formula  symmetry  method  result
ditantalum silicide  P63/mmc  DFT-PBEsol  unit cell volume 95.42 Å³; number of atoms in the cell 6
Pt15Zn4Sb  P4/mmm  DFT (r2SCAN)  unit cell volume (Z = 1) 302.6 Å³; volume per atom 15.13 Å³
YNpCl6  C2  r²SCAN+rVV10  unit cell volume (Z = 2) 499.0 Å³
Y3Ag2Al7  R-3m  DFT (r2SCAN)  unit cell volume (hexagonal axes) 695.3 Å³; number of formula units Z 3
Ir2GeSb  Pmc21  DFT-PBEsol  unit cell volume 137.3 Å³; number of atoms in the cell 8
Ba2LuAgO4  P4/mmm  DFT (r2SCAN)  unit cell volume (Z = 1) 156.1 Å³; volume per atom 19.51 Å³
NbRu3Si4  R3  SevenNet-l3i5 (machine-learned potential)  unit cell volume (hexagonal axes) 338.9 Å³; number of atoms in the cell 24
AlIn  R-3m  DFT (r2SCAN)  unit cell volume (hexagonal axes, 6 atoms) 127.9 Å³
NbVN2  P3m1  HISS+SOC  unit cell volume 45.84 Å³; number of formula units Z 1; volume per atom 11.46 Å³
BiOF  P63mc  DFT (r2SCAN)  unit cell volume (6 atoms) 84.54 Å³; volume per atom 14.09 Å³
Cr2AlSbSe6  R3  MACE-MPA-0 (machine-learned potential)  unit cell volume (hexagonal axes, Z = 3) 726.8 Å³
CrVO4-type titanium(III) phosphate  -  DFT (r2SCAN)  unit cell volume 267.6 Å³; number of formula units Z 4